crystal  symmetry  system  method  result
C15H9BF2O3  P-1  -  r2SCAN+rVV10  C–H nearest-neighbor distance 1.08 Å; C–O nearest-neighbor distance 1.29 Å; B–F nearest-neighbor distance 1.37 Å; C–C nearest-neighbor distance 1.37 Å
PrIrIn$_5$  #123  (1 0 0) surface, outermost layer 3 In, subsurface PrIrIn$_2$  DFT-r2SCAN  work function Φ 4.42 eV
CuAuF6  P21/c  at 300 K  DFT-r2SCAN  frequency at which the normalised accumulated lattice thermal conductivity for 100 nm crystallites reaches 50% 59 cm^-1; frequency at which the normalised accumulated lattice thermal conductivity for 100 nm crystallites reaches 90% 296 cm^-1
CdI2-type hafnium(IV) selenide  -  under uniaxial strain of +1.5% in the [0001] direction  HSE06+D3  m$_e$* 0.46 m₀